{"compound": "ZnMn2O4", "space_group": "I41/amd", "method": "PBE0", "unit cell volume (28 atoms) [Å³]": 302.4, "volume per atom [Å³]": 10.80}